Computed values

crystal	symmetry	case	functional	result
Ga4HgSb4Te(11-20) surface	R3m, no. 160	-	the study of adsorption in HSE06 (starting from r2SCAN+rVV10's structures)	adsorption energy of O by HSE06 0.92 eV; adsorption energy of S by HSE06 -0.19 eV; adsorption energy of O less that of S by HSE06 1.11 eV
LaNi3Rh2 intermetallic	Cmmm, no. 65	(110) surface	the study of adsorption in HSE06 (starting from r2SCAN's structures)	adsorption energy of O by HSE06 -0.82 eV
ordered Mg0.5Zn0.5Se(112) surface	P-4m2, no. 115	-	the study of adsorption in HSE06 (starting from r2SCAN+rVV10's structures)	adsorption energy of O by HSE06 1.49 eV; adsorption energy of S by HSE06 0.64 eV; adsorption energy of O less that of S by HSE06 0.85 eV